{"formula": "Pnma ZrGe(010) on Fm-3m GeTe(110)", "xc": "r²SCAN+rVV10 with HSE06 band edges", "remark": "this method failed a lab check: a barrier's change between two metals on one substrate", "electron barrier [eV]": 0.33, "hole barrier [eV]": -0.05}